DFT results

1. Sc3Cu4 (I4/mmm), -1.6% equibiaxial strain in (001): HSE magnetic moment per atom 0.15 μB per atom
2. argyrodite Li6O(PO4)Br, electron carriers: r²SCAN + spin-orbit coupling highest power factor normalised by the relaxation time at room temperature 3.1 ×10¹⁰ W/(m K² s), highest power factor normalised by the relaxation time at 600 K 8.5 ×10¹⁰ W/(m K² s), highest power factor normalised by the relaxation time at 900 K 15 ×10¹⁰ W/(m K² s)
3. Mg2Zn3SeS4 (I-4m2): r²SCAN magnetic moment per atom 0.00 μB per atom
4. Au2RuF8 (P-1): r²SCAN+rVV10 layer thickness between outermost atomic planes 2.50 angstrom, basal spacing of the crystal 3.81 angstrom, d_min (interlayer, atom to atom) 2.61 angstrom